{"formula": "HfZr4O", "sg": "C2/c", "xc": "r2SCAN", "colour parameter L*": 79, "CIELAB a* (+ red, − green)": 0.00, "b* value": 0.00, "C* value in CIELAB color space": 0.00}
{"formula": "SrPtAuBi2", "sg": "P21/m", "xc": "r2SCAN+rVV10", "colour parameter L*": 74, "CIELAB a* (+ red, − green)": 3, "b* value": 0.00, "C* value in CIELAB color space": 3}
{"formula": "Sc4Rh3", "sg": "R-3m", "xc": "r2SCAN", "colour parameter L*": 77, "CIELAB a* (+ red, − green)": -2, "b* value": 15, "C* value in CIELAB color space": 15}
{"formula": "Ni3InSn5", "sg": "P6/mmm", "xc": "r2SCAN", "colour parameter L*": 86, "CIELAB a* (+ red, − green)": 0.00, "b* value": 8, "C* value in CIELAB color space": 8}